Compound & Symmetry & Theory & Result \\
\hline
MgTi$_{3}$O$_{6}$ & R3 & r2SCAN+DMFT at 600 K, paramagnetic & largest equal-time local moment along one axis in DMFT 1.33 μB; largest screened local moment along one axis from paramagnetic DMFT 0.56 μB; PM-state E$_{gap}$ (DMFT) 0.0 eV \\
pyrochlore Lu$_{2}$V$_{2}$O$_{7}$ & - & PBEsol+DMFT at 600 K, paramagnetic & largest equal-time local moment along one axis in DMFT 1.52 μB; largest screened local moment along one axis from paramagnetic DMFT 0.99 μB; computed energy gap of the paramagnetic state from dynamical mean-field theory 0.74 eV \\
CaV2O5 & Pmmn & PBEsol+DMFT at 600 K, paramagnetic & largest equal-time local moment along one axis in DMFT 1.58 μB; largest screened local moment along one axis from paramagnetic DMFT 1.00 μB; computed energy gap of the paramagnetic state from dynamical mean-field theory 0.8 eV \\